DFT results

TASK gives KBC in P63/mmc a hole mass (harmonic mean over directions) of 0.519 m_e.
optB88-vdW gives BaCaPH in P63mc (remark: doubtful) a hole mass (harmonic mean over directions) of 1.665 m_e.
r²SCAN predicts that CsRbBr2Cl4 in P-3m1 (3 + 3 superlattice) has a hole mass (harmonic mean over directions) of 3.159 m_e.
LDA (VWN) gives BeCd2Se3 in P3m1 a hole mass (harmonic mean over directions) of 0.233 m_e.
rev-vdW-DF2 gives PNO2F6 in C2/m (at 2 GPa) (remark: doubtful) a hole mass (harmonic mean over directions) of 7.177 m_e.
WC predicts that Ca3Al3Sn2NbO14 in P321 has a hole mass (harmonic mean over directions) of 2.702 m_e.
revTPSS predicts that C10H15N3O8 in P1 has a hole mass (harmonic mean over directions) of 3.166 m_e.
mBJ gives C16H12N8Se2 in P-1 (remark: doubtful) a hole mass (harmonic mean over directions) of 5.865 m_e.
r²SCAN gives HfZrRh2P2 in R3m a hole mass (harmonic mean over directions) of 0.325 m_e.
r²SCAN gives NaTaO3 (sodium tantalate) in Cmcm (remark: doubtful) a hole mass (harmonic mean over directions) of 1.764 m_e.
AM05 gives Ga2AlNP2 in I-4m2 a hole mass (harmonic mean over directions) of 0.261 m_e.
GLLB-SC gives defect chalcopyrite cadmium aluminum selenide in I-4 (remark: doubtful) a hole mass (harmonic mean over directions) of 0.521 m_e.
r2SCAN+D3(BJ) predicts that C18H10Cl2O2Te2 in P-1 (remark: doubtful) has a hole mass (harmonic mean over directions) of 3.352 m_e.
vdW-DF-cx gives Ba2PdH4 in I4/mmm (remark: doubtful) a hole mass (harmonic mean over directions) of 2.634 m_e.
mBEEF gives Hf2ZrPbO8 in P-42m a hole mass (harmonic mean over directions) of 1.673 m_e and a median energy of the optical transitions of 8.312 eV.
HSE06+D3(BJ) gives YBrClI in P-1 (+0.5% uniaxial strain along [010]) (remark: doubtful) a hole mass (harmonic mean over directions) of 3.595 m_e.